Computed values

1. InGaSbBi (space group R3m, No. 160): LDA volume of the unit cell (hexagonal axes) 391.6 Å³, number of formula units Z 3
2. cadmium zinc oxide CdZn3O4 (space group P-4m2, No. 115): LDA unit-cell volume (8 atoms) 98.75 Å³
3. iron iridium nitride Fe3IrN (space group Pm-3m, No. 221): r²SCAN (remark: doubtful) conventional cell volume 56.69 Å³, number of atoms in the cell 5
4. cobalt gallium carbide Co20Ga3C6 (space group Fm-3m, No. 225): PBE unit cell volume 1112 Å³, number of atoms in the cell 116